DFT results

Bi7Si8BO28 in C2 by r2SCANh -> unit-cell volume 1171 Å³, number of formula units Z 2
CrVTi3N5 in R3m by DFT-PBEsol -> unit cell volume (hexagonal axes, Z = 3) 267.9 Å³
VRhPt in Cmcm by DFT-r2SCAN -> unit cell volume 166.6 Å³, number of atoms in the cell 12
Al4NiCuPt4Ru6 in I4/mmm by DFT-PBEsol -> unit cell volume (32 atoms) 430.7 Å³
Gd2Os2Al in Cmmm by DFT-PBE -> cell volume (Z = 2) 229.9 Å³, volume per atom 22.99 Å³
V4CaO11 in Cmcm by DFT-r2SCAN -> conventional cell volume (Z = 4) 985.0 Å³
NiTi2 in P-3m1 by DFT-PBE -> cell volume 45.33 Å³, number of formula units Z 1, volume per atom 15.11 Å³
Au2YSi2 in I4/mmm by DFT-PBEsol -> conventional cell volume 180.1 Å³, number of atoms in the cell 10
ZrGeO4 in Cmmm by DFT-PBEsol -> conventional cell volume 133.6 Å³, number of formula units Z 2, volume per atom 11.13 Å³
Sn2IrRhBa in I-4m2 by PET-OMat-S (machine-learned potential) -> cell volume V 247.4 Å³, number of formula units Z 2
PtSi in P2_13 by DFT-PBEsol -> conventional cell volume 117.2 Å³, number of atoms in the cell 8, volume per atom 14.65 Å³
Sb2Se3 in C2/m by PBE+D3(BJ) -> cell volume V 522.0 Å³, number of atoms in the cell 20
TiWFe2B2 in P-62m by DFT-r2SCAN -> cell volume V 186.3 Å³, number of atoms in the cell 18
Hf2KN3 in P-3m1 by DFT-r2SCAN -> unit cell volume (Z = 1) 83.04 Å³
C4H12Si in Pnma by r2SCAN+rVV10 -> unit cell volume (68 atoms) 622.2 Å³, volume per atom 9.150 Å³
ordered Mg0.75Cd0.25S in Cmmm by r2SCAN+rVV10 -> unit cell volume (16 atoms) 289.9 Å³
Mg4CaSr5Ba6 in C2/m by MACE-MPA-0 (machine-learned potential) -> unit cell volume 1537 Å³, number of formula units Z 2
Ta2Zr2CN in P3m1 by PET-OMAD-S (machine-learned potential) -> unit cell volume (6 atoms) 88.02 Å³
ThCr2Si2-type Co2SrP2 in I4/mmm by DFT-PBEsol -> unit cell volume (Z = 2) 159.9 Å³
Ba2Zn in I4/mmm by DFT-PBEsol -> unit cell volume 241.1 Å³, number of atoms in the cell 6
Al2Mg3S6 in R3 by DFT-PBEsol -> cell volume (hexagonal axes, 33 atoms) 749.6 Å³
Sn5Si7 in Cm by SG4 -> unit-cell volume 645.4 Å³, number of atoms in the cell 24
TiV7 in R-3m by DFT-r2SCAN -> volume of the conventional unit cell (hexagonal axes) 676.3 Å³, number of formula units Z 6
Bi3Y10Sb3 in P-62m by r2SCAN+rVV10 -> volume of the unit cell (16 atoms) 448.3 Å³
rock salt LiCl by DFT-PBEsol -> volume of the unit cell 129.8 Å³, number of formula units Z 4
SnGa2La2 in Cmcm by DFT-r2SCAN -> unit-cell volume (Z = 4) 542.4 Å³, volume per atom 27.12 Å³
MgCN2 in R-3m by DFT-PBEsol -> unit cell volume (hexagonal axes) 129.9 Å³, number of atoms in the cell 12
BaSrHf3Se8 in Cm by DFT-HSE06 -> cell volume (Z = 2) 780.5 Å³
GaIn2ScO6 in R3 by DFT-PBEsol -> conventional cell volume (hexagonal axes) 355.5 Å³, number of formula units Z 3
TiNbSnSrO6 in F-43m by PET-OMAD-S (machine-learned potential) -> volume of the unit cell (Z = 4) 497.1 Å³, volume per atom 12.43 Å³
Al3Fe3S4O4 in R3m by PET-OMat-S (machine-learned potential) -> cell volume V (hexagonal axes, 42 atoms) 587.5 Å³
orthorhombic InLaO3 in Pnma by HSEsol -> conventional cell volume 273.0 Å³, number of atoms in the cell 20